formula  symmetry  functional  result
ScNbO₄  C2/m, #12  DFT-r2SCAN  conventional cell volume (24 atoms) 328.9 Å³; volume per atom 13.71 Å³
LaAcCuO₄  I4mm, #107  DFT-r2SCAN  conventional cell volume (Z = 2) 196.4 Å³
CdIn₂GeN₄  I-42m, #121  DFT-r2SCAN  conventional cell volume (16 atoms) 229.0 Å³
Ti2RhPt  P4/mmm  DFT-r2SCAN  conventional cell volume (4 atoms) 60.06 Å³; volume per atom 15.02 Å³
Sn₂P  I4₁/amd, #141  DFT-PBE  conventional cell volume 294.7 Å³; number of formula units Z 4
ordered In₀.₅Ga₀.₅Te  P3m1, #156  rev-vdW-DF2  conventional cell volume 399.5 Å³; number of atoms in the cell 12
FePd₆Au₃  P2₁/m, #11  DFT-r2SCAN  conventional cell volume 309.8 Å³; number of atoms in the cell 20
alpha-Ti  -  PET-OMat-S (machine-learned potential)  conventional cell volume (2 atoms) 34.66 Å³